According to HSE06 with spin–orbit coupling, mobile electrons in monoclinic Li2In2SiS6 (space group Cc) has a thermopower at room temperature for a doping level of 1e+18 cm⁻³ of -376 uV/K, a thermopower at room temperature for a doping level of 1e+19 cm⁻³ of -188 uV/K and a thermopower at room temperature for a doping level of 1e+20 cm⁻³ of -58 uV/K.
At the HSE06 with spin–orbit coupling level, holes in AuInTe2 (space group I-42m) shows a thermopower at room temperature for a doping level of 1e+18 cm⁻³ of 578 uV/K, a thermopower at room temperature for a doping level of 1e+19 cm⁻³ of 380 uV/K, a thermopower at room temperature for a doping level of 1e+20 cm⁻³ of 188 uV/K and a thermopower at room temperature for a doping level of 1e+21 cm⁻³ of 57 uV/K.